Formula  Symmetry  Theory  Isochoric heat capacity (50 K) [J/(mol K)]  Isochoric heat capacity (100 K) [J/(mol K)]  Isochoric heat capacity (200 K) [J/(mol K)]  Isochoric heat capacity (298 K) [J/(mol K)]  Isochoric heat capacity (600 K) [J/(mol K)]  Isochoric heat capacity (1000 K) [J/(mol K)]
C6H6Br3N  P21/m, No. 11  r²SCAN+rVV10  59  96  141  178  262  320
Zn2TeO5  C2/c, No. 15  r²SCAN  25.6  65.6  120.8  151.2  184.0  193.6
ScZnAgF6  P-31c, No. 163  r²SCAN  54.0  107.1  169.2  194.4  216.0  221.4
InTb3N  Pm-3m, No. 221  r²SCAN  50.0  84.5  107.5  116.0  122.5  124.0